Calculated properties

1. Al₆Ga₃Sb₅As₄ (C2, No. 5): r2SCAN+rVV10 with the gap of HSE06, with independent particles highest principal long-wave refractive index 3.21, energy of the single oscillator that stands for its dispersion 4.1 eV
2. La2Y2Hf3O12 (P-1): r2SCAN with the gap of HSE06, with independent particles highest principal long-wave refractive index 2.00, energy of the single oscillator that stands for its dispersion 10.3 eV